Calculated properties

We ran r²SCAN with HSE06 band edges on Li on Mg's site in Mg4CdS5 (I-4m2) (site 4e at 0 0 0.4, in the growth that favours it most) and found that its E_form at the VBM (q = +1) is 0.97 eV, its E_form at the VBM (q = 0) is 1.10 eV and its E_form at the VBM (q = -1) is 2.14 eV.

We ran DFT (r2SCAN) on Au4CuMn (C2/m, No. 12) and found that its average partial charge on manganese by Bader partitioning is 1.06 e, its average partial charge on copper by Bader partitioning is 0.36 e and its average partial charge on gold by Bader partitioning is -0.36 e.